First-principles data

Crystal, Space group, Method, Result
Zr4N3H, Pm-3m, r2SCAN, unit cell volume 96.40 Å³; number of atoms in the cell 8; volume per atom 12.05 Å³
barium rhodium tin germanide BaRhSnGe2, I4mm, r2SCAN, unit cell volume 230.2 Å³; number of atoms in the cell 10